Computed values

crystal, symmetry, method, result
V3Cr, Fm-3m, DFT-PBEsol, lowest zone-center optical phonon frequency (negative if imaginary) 250.4 1/cm; average linear CTE at 300 K 7.572 ppm/K; average Grüneisen parameter at 300 K 1.565; constant-pressure heat capacity at 300 K 95.36 J/(mol K); entropy at 298.15 K 106.48 J/(mol K)
Fe5As, C2/m, DFT (r2SCAN), distance to the convex hull 47 meV atom⁻¹; cohesive energy E_c 4.37 eV/atom; density of states at the Fermi energy 0.57 per eV per atom; bare linear specific-heat coefficient γ_b 7.98 mJ/(mol K²); density 7.95 g/cm^3
TiNi15Sb4, P4/mmm, DFT (r2SCAN), distance to the convex hull 35 meV atom⁻¹; cohesive energy E_c 4.39 eV/atom; density of states at the Fermi energy 0.79 per eV per atom; bare linear specific-heat coefficient γ_b 37.2 mJ/(mol K²); density 9.52 g/cm^3; formation energy with SOC -0.158 eV/atom
zinc aluminum sulfide (ZnAl2S4), I-4, DFT (r2SCAN), constant-volume heat capacity at 50 K 29.4 J/(mol K); constant-volume heat capacity at 100 K 72.8 J/(mol K); constant-volume heat capacity at 200 K 126.0 J/(mol K); constant-volume heat capacity at 298 K 148.4 J/(mol K); constant-volume heat capacity at 600 K 167.3 J/(mol K); constant-volume heat capacity at 1000 K 172.2 J/(mol K)